When VK6P4 in P6_3mc is calculated with r²SCAN+rVV10, the states at the Fermi level per eV per atom of its element (V 3d) is 0.046 and the states at the Fermi level per eV per atom of its element (P 3p) is 2.22.